Calculated properties

With r2SCAN meta-GGA, we obtain for Ca3La3RuPd5Sn3 [Amm2] a magnetic moment per formula unit of 0.00 μB.
Calculations on Y₂Ni₆B [#225] with r2SCAN meta-GGA yield a magnetic moment per formula unit of 1.01 μB.
Calculations on Cu2SnSeS2 [Cmc21] with r2SCAN+rVV10 yield a magnetic moment per formula unit of 0.00 μB.
Calculations on NaAgCrF₆ [#150] with PBE+U (remark: another spin order may be lower) yield a magnetic moment per formula unit of 2.00 μB.
Calculations on CrPS4 [C2/m] with DFT-LDA (remark: other calculations of this phase find no net moment) yield a magnetic moment per formula unit of 3.0 μB.
With r2SCAN meta-GGA, we obtain for Zr₃N₄ [#13] a magnetic moment per formula unit of 0.00 μB.
Calculations on NbCuAl₂ [#123] with r2SCAN meta-GGA yield a magnetic moment per formula unit of 0.00 μB.
With DFT (PBE), we obtain for Mn₂FePd₉ [#123] (remark: another spin order may be lower) a magnetic moment per formula unit of 13.59 μB.
With DFT (PBEsol), we obtain for Ni₄GaGe [#31] a magnetic moment per formula unit of 0.00 μB.
With r2SCAN+rVV10, we obtain for CaMn₂As₂ [#164] a magnetic moment per formula unit of 0.00 μB.
Calculations on PNO5 [I-4] with r2SCAN+rVV10 yield a magnetic moment per formula unit of 0.00 μB.
Calculations on Tc₂Al [#139] with r2SCAN meta-GGA yield a magnetic moment per formula unit of 0.00 μB.